DFT results

formula & space group & case & method & result & lab value \\
\hline
SrSbO2Te & Cmcm & - & r2SCAN & first-neighbor distance r(Sb–O) 2.09 Å; first-neighbor distance r(Sr–O) 2.50 Å; first-neighbor distance r(Sr–Te) 3.56 Å & - \\
SnS$_{2}$ & R$\bar{3}$m & Al at the Sn position, on the 6c site with fractional coordinates (0, 0, 0.44) & DD-RSH-CAM & (+/0) charge transition level above the VBM 0.85 eV; (+/0) charge transition level below the CBM 1.80 eV; (0/-) charge transition level above the VBM 0.88 eV; (0/-) charge transition level below the CBM 1.77 eV & - \\
CuRhLaSi$_{2}$ & I$\bar{4}$m2 & - & r2SCAN & first-neighbor distance r(Cu–Si) 2.43 Å; first-neighbor distance r(Rh–Si) 2.43 Å; first-neighbor distance r(La–Si) 3.21 Å & - \\
MoKRbCl$_{4}$Br$_{2}$ & C2 & -2.4% [001] uniaxial strain & r2SCAN & largest on-site spin moment 1.500 Bohr magnetons; E$_{strain}$ 1.103 meV atom⁻¹; uniaxial stress (tension positive) -0.497 GPa & - \\
La$_{3}$Sr$_{2}$Si$_{7}$ & P$\bar{6}$2m & - & r2SCAN & real part ε$_{1}$ of the complex permittivity for 633 nm light 7.1; ε$_{2}$ at 633 nm 19 & - \\
Ag$_{6}$IrSc & Fm$\bar{3}$m & - & PET-MAD-S 1.6 (machine-learned potential) & lowest optical-branch frequency at the BZ center (negative for an imaginary mode) 73.46 cm^-1 & - \\
Sb$_{2}$OS$_{2}$ & P4/nmm & - & rev-vdW-DF2 & crystal density 5.31 g/cc; energy relative to competing phases 33 meV atom⁻¹ & Sb2OS2 (kermesite, P-1): density 4.6 g/cm³ \\
Pnma PbBi$_{2}$S$_{4}$(001) on top of F$\bar{4}$3m GaAs(110) & - & - & r2SCAN+rVV10 with HSE06 band edges & band offset VBM(film) − VBM(substrate) -0.716 eV; band offset CBM(film) − CBM(substrate) -0.740 eV & - \\